DFT results

crystal & symmetry & case & method & remark & result \\
\hline
SrNi3 & Cmcm & - & r2SCAN with spin–orbit coupling & - & magnetocrystalline anisotropy constant 0.69 MJ/m³; anisotropy energy E$_{ani}$ 0.10 meV per magnetic atom \\
BaSr2MgSi2O8 & P-3m1 & - & the RPA on formation and cohesion (on r2SCAN's orbitals) & - & E$_{coh}$ (RPA) 5.81 eV/atom; RPA-calculated E$_{form}$ -3.32 eV/atom \\
orthorhombic BaCu$_{2}$ZrS$_{4}$ & I222 & - & r²SCAN & - & cell volume per atom 24.1 Å³ per atom \\
monoclinic Ni$_{4}$Cu$_{2}$Si$_{7}$ & C2/m & - & r²SCAN & - & 46 component of the elastic stiffness tensor in Voigt notation -15.4 GPa \\
CrZnAl2 & I-4m2 & - & r²SCAN & - & plasma frequency ω$_{p}$ 4.77 eV; rms band velocity at the Fermi level 5.59 ×10⁵ m/s; bulk resistivity × electron mean free path 13.0 ×10⁻¹⁶ Ω m²; minimum plasma frequency 3.12 eV; maximum plasma frequency 5.41 eV; resistivity × MFP along the best axis 10.3 ×10⁻¹⁶ Ω m² \\
C2/m CuAl(11-2) on I-42d SiO2(100) & - & - & r2SCAN+rVV10 & - & d$_{min}$ (film–substrate) 1.73 Å \\
(001) orthorhombic Nd$_{2}$Zn$_{5}$Sn surface & Cmcm & a half-occupied layer of NdZnSn termination above Zn & r²SCAN & - & mean tensile surface stress (τ$_{11}$ + τ$_{22}$)/2 0.2 N/m \\
PdAl2 & Fm-3m & (211) surface & r²SCAN & - & surface energy per unit area 1.17 J/m^2 \\
monoclinic ZnMoO$_{4}$ (zinc molybdate) & C2/m & - & r2SCAN shifted to the HSE06 gap & - & RI (long-wavelength limit) 2.04; clamped-ion dielectric permittivity ε(∞) 4.15; n at 589 nm 2.09; Δn (long-wavelength limit) 0.018; birefringence Δn at 589 nm 0.020; V$_{d}$ 28 \\
tetragonal MoMn$_{3}$Pd$_{12}$ & P4/mmm & - & r²SCAN & - & net spin moment 0.91 μB/atom \\
HP2-silicon disulfide & P2$_{1}$/c & - & r²SCAN & - & α$_{e}$ 1.17; electron polaron stabilization energy 66 meV; averaged LO-phonon energy E$_{LO}$ 57 meV \\
rhombohedral CsMgH$_{3}$ & R$\bar{3}$m & point defect Sc$_\text{Mg}$, site 6c at 0 0 0.38 & r2SCAN with HSE06 band edges & - & (+/0) level relative to the valence band maximum 2.80 eV; (+/0) level's depth below the conduction band minimum 0.88 eV \\
rhombohedral CdAlGe$_{3}$Si$_{3}$AsS & R3m & temperature: 300 & r²SCAN & - & κ$_{L}$,c(300 K) from DFT (r2SCAN) + phonon BTE 8.25 W/m·K; κ$_{L}$(isotopically pure)/κ$_{L}$(natural) − 1 (r2SCAN, 300 K) 14.1 % \\
hexagonal TiCrAs & P$\bar{6}$2m & - & r2SCAN with spin–orbit coupling & - & magnetocrystalline anisotropy constant 0.18 MJ/m³; anisotropy energy E$_{ani}$ 0.050 meV per magnetic atom; μ₀H_a 0.83 T; hardness parameter κ 0.87; upper limit of the energy product 59 kJ/m³; spin magnetization 0.54 T \\
Ba2SrCu3F14 & C2/c & neutral Cu vacancy, site 4a at 0 0 0, Cu-rich & r²SCAN & - & unrelaxed defect formation energy 7.18 eV \\
elpasolite-type (NH$_{4}$)$_{2}$NaAlF$_{6}$ & - & - & r²SCAN & has imaginary modes & softest phonon mode frequency (negative if unstable) -321 cm⁻¹; ω$_{max}$ 3527 cm⁻¹; highest LO phonon frequency at Γ 3522 cm⁻¹ \\